Calculated properties

Q: What does r²SCAN+U+rVV10 give for Mn2F7 in P-1?
A: The bandgap pressure coefficient α_P is -20.9 meV/GPa, the computed derivative of the band gap with respect to ln V is 0.42 eV, the computed V(∂E_g^dir/∂V) is 0.28 eV, the d ln μ/d ln V of the magnetic moment μ is 0.03 and the hydrostatic bulk modulus is 20.0 GPa.

Q: What does DFT (r2SCAN) give for ZrBa6O8 in Fm-3m?
A: The bandgap pressure coefficient α_P is 21.6 meV/GPa, the computed derivative of the band gap with respect to ln V is -1.73 eV, the computed V(∂E_g^dir/∂V) is -1.73 eV and the hydrostatic bulk modulus is 79.9 GPa.

Task: estimate the r²SCAN+rVV10 result for MgCd4Se5 in R3m.
Answer: bandgap pressure coefficient α_P 42.3 meV/GPa, computed derivative of the band gap with respect to ln V -2.25 eV, computed V(∂E_g^dir/∂V) -2.25 eV and hydrostatic bulk modulus 53.2 GPa

Task: estimate the DFT (r2SCAN) result for Cd2OSe in I-42d.
Answer: bandgap pressure coefficient α_P 20.7 meV/GPa, computed derivative of the band gap with respect to ln V -1.56 eV, computed V(∂E_g^dir/∂V) -1.56 eV and hydrostatic bulk modulus 75.2 GPa

Q: What does DFT (r2SCAN) give for Ag2GeS3 in P21/c?
A: The bandgap pressure coefficient α_P is 43.2 meV/GPa, the computed derivative of the band gap with respect to ln V is -1.66 eV and the hydrostatic bulk modulus is 38.6 GPa.

Q: What does r²SCAN+rVV10 give for ZnC4N6 in Pnma?
A: The bandgap pressure coefficient α_P is -97.3 meV/GPa, the computed derivative of the band gap with respect to ln V is 1.47 eV, the computed V(∂E_g^dir/∂V) is 2.00 eV and the hydrostatic bulk modulus is 15.1 GPa.

Q: What does r²SCAN+rVV10 give for C3H10Cd2N2Se2 in Cmc21?
A: The bandgap pressure coefficient α_P is 69.9 meV/GPa, the computed derivative of the band gap with respect to ln V is -1.63 eV, the computed V(∂E_g^dir/∂V) is -1.63 eV and the hydrostatic bulk modulus is 23.3 GPa.

Q: What does r²SCAN+rVV10 give for InTlSiS4 in Pnma?
A: The bandgap pressure coefficient α_P is -166 meV/GPa, the computed derivative of the band gap with respect to ln V is 3.16 eV, the computed V(∂E_g^dir/∂V) is 3.09 eV and the hydrostatic bulk modulus is 19.0 GPa.

Task: estimate the r²SCAN+U result for VTiF6 in R-3.
Answer: bandgap pressure coefficient α_P -39.4 meV/GPa, computed derivative of the band gap with respect to ln V 0.43 eV, computed V(∂E_g^dir/∂V) 0.95 eV, d ln μ/d ln V of the magnetic moment μ -0.01 and hydrostatic bulk modulus 10.9 GPa

Task: estimate the r²SCAN+rVV10 result for LaCsTe2 in R-3m.
Answer: bandgap pressure coefficient α_P -75.3 meV/GPa, computed derivative of the band gap with respect to ln V 2.10 eV, computed V(∂E_g^dir/∂V) 2.40 eV and hydrostatic bulk modulus 27.9 GPa

Task: estimate the r²SCAN+U result for FeMg2BiO6 in R3.
Answer: bandgap pressure coefficient α_P 16.6 meV/GPa, computed derivative of the band gap with respect to ln V -2.66 eV, computed V(∂E_g^dir/∂V) -2.66 eV, d ln μ/d ln V of the magnetic moment μ 0.00 and hydrostatic bulk modulus 160 GPa

Q: What does DFT (r2SCAN) give for Mg10Si3O14F4 in Pnnm?
A: The bandgap pressure coefficient α_P is 61.5 meV/GPa, the computed derivative of the band gap with respect to ln V is -9.40 eV, the computed V(∂E_g^dir/∂V) is -9.44 eV and the hydrostatic bulk modulus is 153 GPa.

Q: What does DFT (r2SCAN) give for Zn2CaF6 in C2/m?
A: The bandgap pressure coefficient α_P is 24.3 meV/GPa, the computed derivative of the band gap with respect to ln V is -1.64 eV, the computed V(∂E_g^dir/∂V) is -2.07 eV and the hydrostatic bulk modulus is 67.5 GPa.

Task: estimate the DFT (r2SCAN) result for MgCu2SiSe3S in Cm.
Answer: bandgap pressure coefficient α_P 70.4 meV/GPa, computed derivative of the band gap with respect to ln V -4.91 eV, computed V(∂E_g^dir/∂V) -4.91 eV and hydrostatic bulk modulus 69.7 GPa

Q: What does DFT (r2SCAN) give for yttrium gallium garnet (YGG)?
A: The bandgap pressure coefficient α_P is 38.1 meV/GPa, the computed derivative of the band gap with respect to ln V is -6.69 eV, the computed V(∂E_g^dir/∂V) is -6.69 eV and the hydrostatic bulk modulus is 176 GPa.
When it is measured, the bulk modulus is 175 GPa (garnet, single crystal, from measured elastic constants, Brillouin scattering).

Task: estimate the r²SCAN+rVV10 result for ZnCdSe2 in Pnma.
Answer: bandgap pressure coefficient α_P 50.8 meV/GPa, computed derivative of the band gap with respect to ln V -2.45 eV, computed V(∂E_g^dir/∂V) -2.45 eV and hydrostatic bulk modulus 48.1 GPa